[DFT (r2SCAN)] monoclinic BaPd(SeO₃)₂ in C2/c, #15: O 2p orbital occupancy per atom = 4.9, O 2p-band center vs. VBM (occupied states) = -3.63 eV
[r2SCAN+rVV10] orthorhombic C₁₀H₁₀AuCl₅N₂ in Ibam, #72: C 2p orbital occupancy per atom = 2.7, C 2p-band center vs. VBM (occupied states) = -4.92 eV, Cl 3p orbital occupancy per atom = 5.5, Cl 3p-band center vs. VBM (occupied states) = -1.34 eV
[DFT (r2SCAN)] orthorhombic Ba-Sr-In compound Ba₃SrIn₂ in Pmc2₁, #26: Ba 5p orbital occupancy per atom = 6.0, occupied Ba 5p band center relative to the Fermi level = -14.18 eV, In 5s orbital occupancy per atom = 1.7, occupied In 5s band center relative to the Fermi level = -4.83 eV, In 5p orbital occupancy per atom = 3.4, occupied In 5p band center relative to the Fermi level = -0.71 eV
[DFT (r2SCAN)] triclinic Na₄NpO₄(OH)₃·2H₂O in P1̄, #2: H 1s orbital occupancy per atom = 0.3, H 1s-band center vs. VBM (occupied states) = -5.73 eV
[DFT (r2SCAN)] tetragonal cobalt nickel copper nitride (Co₂NiCuN) in P4/mmm, #123: N 2p orbital occupancy per atom = 4.4, occupied N 2p band center relative to the Fermi level = -7.14 eV
[DFT (r2SCAN)] orthorhombic Sc-Nb-Rh-Bi compound ScNbRh₂Bi₂ in Pmn2₁, #31: Sc 3d orbital occupancy per atom = 1.8, Sc 3d-band center vs. VBM (occupied states) = -1.95 eV, Nb 4d orbital occupancy per atom = 4.1, Nb 4d-band center vs. VBM (occupied states) = -2.48 eV, Rh 4d orbital occupancy per atom = 8.4, Rh 4d-band center vs. VBM (occupied states) = -2.93 eV
[r2SCAN+rVV10] monoclinic thallium scandium indium selenide (Tl₃Sc₂InSe₆) in C2/m, #12: In 5p orbital occupancy per atom = 1.6, Se 4p orbital occupancy per atom = 4.7, Se 4p-band center vs. VBM (occupied states) = -2.93 eV
[DFT (r2SCAN)] MgRhTe in F-43m: Rh 4d orbital occupancy per atom = 8.7, occupied Rh 4d band center relative to the Fermi level = -2.15 eV, Te 5s orbital occupancy per atom = 1.8, occupied Te 5s band center relative to the Fermi level = -12.37 eV, Te 5p orbital occupancy per atom = 4.5, occupied Te 5p band center relative to the Fermi level = -4.31 eV
[DFT (r2SCAN)] DyAl3(BO3)4 in R32: O 2p orbital occupancy per atom = 5.0, O 2p-band center vs. VBM (occupied states) = -2.97 eV
[r2SCAN+rVV10] monoclinic Y₆GeSi₂Te₃ in C2/m, #12: Y 4d orbital occupancy per atom = 2.0, occupied Y 4d band center relative to the Fermi level = -2.35 eV, Ge 4s orbital occupancy per atom = 1.4, occupied Ge 4s band center relative to the Fermi level = -7.80 eV, Ge 4p orbital occupancy per atom = 3.3, occupied Ge 4p band center relative to the Fermi level = -1.29 eV
[DFT (r2SCAN)] orthorhombic zirconium cobalt germanide (ZrCoGe₃) in Cmmm, #65: Zr 4d orbital occupancy per atom = 3.1, occupied Zr 4d band center relative to the Fermi level = -2.45 eV, Co 3d orbital occupancy per atom = 8.1, occupied Co 3d band center relative to the Fermi level = -2.00 eV, Ge 4s orbital occupancy per atom = 1.3, occupied Ge 4s band center relative to the Fermi level = -9.32 eV
[DFT (r2SCAN)] cubic Gd-Cu-Ag compound GdCu₄Ag in F4̄3m, #216: Gd 5d orbital occupancy per atom = 2.7, occupied Gd 5d band center relative to the Fermi level = -2.73 eV, Gd 4f orbital occupancy per atom = 7.1, occupied Gd 4f band center relative to the Fermi level = -5.09 eV, Cu 3d orbital occupancy per atom = 9.7, occupied Cu 3d band center relative to the Fermi level = -3.10 eV
[DFT (r2SCAN)] monoclinic BaTcO₄Cl in C2/m, #12: Cl 3p orbital occupancy per atom = 5.8, Cl 3p-band center vs. VBM (occupied states) = -0.49 eV
[DFT (r2SCAN)] monoclinic Ca-Ir-Zn compound Ca₄IrZn in C2/c, #15: Ir 5d orbital occupancy per atom = 8.8, occupied Ir 5d band center relative to the Fermi level = -2.09 eV, Zn 3d orbital occupancy per atom = 10, occupied Zn 3d band center relative to the Fermi level = -7.26 eV
[r2SCAN+rVV10] tetragonal Cs₂YbBrCl₃ in I4mm, #107: Cs 5p orbital occupancy per atom = 6.0, Cs 5p-band center vs. VBM (occupied states) = -10.76 eV, Yb 5d orbital occupancy per atom = 1.0, Yb 5d-band center vs. VBM (occupied states) = -6.23 eV, Yb 4f orbital occupancy per atom = 13.9, Yb 4f-band center vs. VBM (occupied states) = -0.07 eV
[r2SCAN+U] monoclinic magnesium nickel neptunium oxide (MgNiNpO₆) in C2/c, #15: Ni 3d orbital occupancy per atom = 8.0, Ni 3d-band center vs. VBM (occupied states) = -3.47 eV, Np 6d orbital occupancy per atom = 1.7, Np 6d-band center vs. VBM (occupied states) = -4.10 eV, Np 5f orbital occupancy per atom = 3.5, Np 5f-band center vs. VBM (occupied states) = -2.26 eV
[r2SCAN+rVV10] monoclinic nickel indium hafnium telluride (NiInHfTe₃) in P2₁/m, #11: Te 5s orbital occupancy per atom = 1.7, occupied Te 5s band center relative to the Fermi level = -11.64 eV, Te 5p orbital occupancy per atom = 4.4, occupied Te 5p band center relative to the Fermi level = -3.29 eV
[r2SCAN+U] rhombohedral barium plutonium oxide (BaPuO₂) in R3̄m, #166: O 2p orbital occupancy per atom = 4.9, occupied O 2p band center relative to the Fermi level = -5.13 eV
[DFT (r2SCAN)] rhombohedral Cu-Ga compound Cu₄Ga₃ in R3̄, #148: Cu 3d orbital occupancy per atom = 9.7, occupied Cu 3d band center relative to the Fermi level = -3.98 eV, Ga 4s orbital occupancy per atom = 1.2, occupied Ga 4s band center relative to the Fermi level = -7.34 eV, Ga 4p orbital occupancy per atom = 2.6, occupied Ga 4p band center relative to the Fermi level = -4.59 eV
[DFT (r2SCAN)] BaPt(AsO4)2 in C2/m: Ba 5p orbital occupancy per atom = 5.9, Ba 5p-band center vs. VBM (occupied states) = -11.23 eV, Pt 5d orbital occupancy per atom = 7.6, Pt 5d-band center vs. VBM (occupied states) = -3.92 eV, As 4s orbital occupancy per atom = 0.5, As 4s-band center vs. VBM (occupied states) = -9.50 eV
[r2SCAN+rVV10] rhombohedral Pb₄SnPoS₄ in R3m, #160: Po 6p orbital occupancy per atom = 4.3, Po 6p-band center vs. VBM (occupied states) = -2.21 eV, S 3p orbital occupancy per atom = 4.7, S 3p-band center vs. VBM (occupied states) = -2.98 eV
[DFT (r2SCAN)] trigonal RbK₂GdV₂O₈ in P3̄m1, #164: Rb 4p orbital occupancy per atom = 6.0, Rb 4p-band center vs. VBM (occupied states) = -8.51 eV, K 3p orbital occupancy per atom = 6.0, K 3p-band center vs. VBM (occupied states) = -11.51 eV, Gd 5d orbital occupancy per atom = 1.2, Gd 5d-band center vs. VBM (occupied states) = -2.48 eV
[DFT (r2SCAN)] triclinic cerium yttrium oxide (Ce₉YO₂₀) in P1̄, #2: O 2p orbital occupancy per atom = 4.6, occupied O 2p band center relative to the Fermi level = -1.50 eV
[r2SCAN+rVV10] triclinic C₇H₁₀B₂O₅ in P1̄, #2: C 2p orbital occupancy per atom = 2.9, C 2p-band center vs. VBM (occupied states) = -4.20 eV, H 1s orbital occupancy per atom = 0.6, H 1s-band center vs. VBM (occupied states) = -5.78 eV, B 2p orbital occupancy per atom = 1.3, B 2p-band center vs. VBM (occupied states) = -4.92 eV
[DFT (r2SCAN)] tetragonal Cr-Ni-Rh compound Cr₂NiRh₅ in I4/mmm, #139: Cr 3d orbital occupancy per atom = 4.9, occupied Cr 3d band center relative to the Fermi level = -2.34 eV, Ni 3d orbital occupancy per atom = 8.7, occupied Ni 3d band center relative to the Fermi level = -2.22 eV, Rh 4d orbital occupancy per atom = 8.2, occupied Rh 4d band center relative to the Fermi level = -3.08 eV
[DFT (r2SCAN)] orthorhombic Sc-V-Co compound ScVCo in Imma, #74: Sc 3d orbital occupancy per atom = 1.9, occupied Sc 3d band center relative to the Fermi level = -1.64 eV, V 3d orbital occupancy per atom = 4.0, occupied V 3d band center relative to the Fermi level = -1.69 eV, Co 3d orbital occupancy per atom = 7.9, occupied Co 3d band center relative to the Fermi level = -1.98 eV
[DFT (r2SCAN)] Sr5Mg4Al in P4/mmm: Al 3p orbital occupancy per atom = 2.9, occupied Al 3p band center relative to the Fermi level = -1.04 eV
[r2SCAN+rVV10] monoclinic Rb₆BrF₅ in C2/m, #12: Rb 4p orbital occupancy per atom = 6.0, Rb 4p-band center vs. VBM (occupied states) = -8.16 eV, Br 4p orbital occupancy per atom = 5.8, Br 4p-band center vs. VBM (occupied states) = -0.13 eV, F 2p orbital occupancy per atom = 5.8, F 2p-band center vs. VBM (occupied states) = -0.94 eV
[DFT (r2SCAN)] monoclinic TlLa(SO₃)₂ in C2/c, #15: La 4f orbital occupancy per atom = 0.2, La 4f-band center vs. VBM (occupied states) = -3.19 eV, S 3p orbital occupancy per atom = 2.1, S 3p-band center vs. VBM (occupied states) = -5.63 eV, O 2p orbital occupancy per atom = 4.8, O 2p-band center vs. VBM (occupied states) = -3.71 eV
[r2SCAN+rVV10] monoclinic Sr₆TeSe₅ in C2/m, #12: Te 5s orbital occupancy per atom = 1.8, Te 5s-band center vs. VBM (occupied states) = -9.48 eV, Te 5p orbital occupancy per atom = 5.5, Te 5p-band center vs. VBM (occupied states) = -0.99 eV, Se 4p orbital occupancy per atom = 5.5, Se 4p-band center vs. VBM (occupied states) = -1.33 eV
[DFT (r2SCAN)] orthorhombic Ni-Pd-Pt compound Ni₄PdPt₅ in Pmmm, #47: Ni 3d orbital occupancy per atom = 8.7, occupied Ni 3d band center relative to the Fermi level = -2.08 eV, Pd 4d orbital occupancy per atom = 9.3, occupied Pd 4d band center relative to the Fermi level = -2.94 eV, Pt 5d orbital occupancy per atom = 9.0, occupied Pt 5d band center relative to the Fermi level = -3.58 eV
[DFT (r2SCAN)] tetragonal PuSF in P4/nmm, #129: Pu 6d orbital occupancy per atom = 1.3, occupied Pu 6d band center relative to the Fermi level = -4.42 eV, Pu 5f orbital occupancy per atom = 5.2, occupied Pu 5f band center relative to the Fermi level = -1.31 eV, S 3p orbital occupancy per atom = 4.5, occupied S 3p band center relative to the Fermi level = -3.22 eV